Calculated properties

| Formula | Space group | System | Functional | Average Hubbard interaction ⟨U⟩ by the linear-response (LR) method at the r2SCAN level [eV] | Mean linear-response V (metal–ligand, r2SCAN) [eV] |
|---|---|---|---|---|---|
| K3TaMn2P4 | Cm | element: Mn | r²SCAN+U+V | 5.40 | 0.15 |
| RbMnI₃ | Imma | element: Mn | r²SCAN+U+V | 3.94 | -0.17 |
| MnNbI₆ | P312 | element: Nb | r²SCAN+U+V | 2.50 | -0.40 |